Computed values

| Formula | Symmetry | System | Method | Result |
|---|---|---|---|---|
| Hg2SeTe | P3m1 | - | DFT-r2SCAN | cell length a 4.511 Å; c-axis length 14.77 Å; mass density 7.757 g/cm3; mean nearest-neighbour (NN) spacing 2.737 Å; minimum first-shell distance around Se 2.675 Å; maximum first-shell bond length around selenium 2.726 Å |
| ordered CdTe₀.₇₅Se₀.₂₅ (100) | No. 25 | Cd₂TeSe-terminated, with Cd₂Te₂ beneath, from the bulk band edges | r2SCAN+rVV10 | surface electron affinity 4.5 eV |
| HfLaSb | No. 139 | - | r2SCAN+rVV10 | average Bader charge of La 1.15 e; average Bader charge of Hf 0.62 e; average Bader charge of Sb -1.77 e |
| Mn(H₂PO₄)₂·2H₂O | No. 14 | - | r2SCAN+U+rVV10 | in-plane electron mass 0.50 m0; n-type DOS effective mass 0.50 m0; CB effective density of states at 300 K 8.8e+18 cm^-3; energy separation to the next conduction band of the same spin 0.88 eV; mh 25 m0; in-plane hole effective mass 37 m0 |